According to r²SCAN with HSE06 band edges, the ZrN/GaSb(110) contact (remark: this method failed a lab check: a barrier's change between two contacts on one III–V crystal; this method failed a lab check: a barrier's change between two nitrides or other such compounds on Si or Ge) has a φ$_{Bn}$ of 0.59 eV and a φ$_{Bp}$ of -0.06 eV.
According to r²SCAN+rVV10 with HSE06 band edges, hexagonal C(0001) deposited on Ba$_{2}$HfS$_{4}$(001) (remark: this method failed a lab check: a barrier's change between two metals on one substrate) has a φ$_{Bn}$ of 1.19 eV and a φ$_{Bp}$ of 0.429 eV.
According to r²SCAN+rVV10 with HSE06 band edges, a Ta(110) coating on M′-fergusonite-type YTaO$_{4}$(010) has a φ$_{Bn}$ of 1.20 eV.
According to r²SCAN+rVV10 with HSE06 band edges, Fm-3m Pt(100) on I-4 ZnAl2Te4(100) (remark: this method failed a lab check: a barrier's change between two metals on one substrate) has a φ$_{Bn}$ of 1.56 eV and a φ$_{Bp}$ of 0.640 eV.
According to r²SCAN+rVV10 with HSE06 band edges, Ti$_{3}$Al(10$\bar{1}$0) deposited on BaGeO$_{3}$(001) (remark: this method failed a lab check: a barrier's change between two metals on one substrate) has a φ$_{Bn}$ of -0.12 eV and a φ$_{Bp}$ of 5.63 eV.
According to r²SCAN+rVV10 with HSE06 band edges, a CuPd(110) coating on monoclinic tungsten trioxide-type WO$_{3}$($\bar{1}$01) has a φ$_{Bn}$ of 0.08 eV.
At the r²SCAN with hybrid band edges level, Al$_{0.7}$Mg$_{0.3}$O$_{1.35}$ on top of GaN (remark: a learned potential made the glass; this method failed a lab check: barrier for electrons) shows an electron tunneling barrier of 1.98 eV.
According to r²SCAN+rVV10 with HSE06 band edges, P4/mmm TiAl(101) on R-3c AlF3(10-11) (remark: this method failed a lab check: a barrier's change between two metals on one substrate) has a φ$_{Bn}$ of 3.26 eV and a φ$_{Bp}$ of 7.48 eV.